Computed values

We ran AMSET without the carriers' screening of phonons (r2SCAN's bands fitted to HSE06's, with spin-orbit coupling) on magnesium polonide (#186) and found that its share of polar phonons in the pure crystal's scattering of electrons at 900 K is 95 %, its ratio of the best axis's peak power factor with electrons at 900 K by AMSET to the worst axis's at that doping is 1.1, its peak power factor with electrons at 900 K by AMSET along the best axis is 5.2 μW/(cm K²), its conductivity with 10¹⁹ electrons per cm³ at 900 K by AMSET is 205 S/cm and its mobility with 10¹⁹ electrons per cm³ at 900 K by AMSET is 128 cm²/(V s).